{"formula": "V2NAs", "sg": "P63/mmc", "case": "(11-20) surface, 4.6 Å film", "xc": "PBEsol+DMFT", "γ [mJ/(mol K²)]": 16.936}